DFT results

monoclinic InSe$_2$ [C2/m, #12]; r2SCAN with independent particles and HSE06's gap, at long wavelengths; IPA birefringence Δn(0) in the static limit: 0.461; index of refraction n(λ → ∞) at the independent-particle level: 3.05
rhombohedral AlVO$_3$ [R$\bar{3}$, #148]; r2SCAN+U with independent particles and r2SCAN+U's gap, at long wavelengths; IPA birefringence Δn(0) in the static limit: 0.184; index of refraction n(λ → ∞) at the independent-particle level: 2.16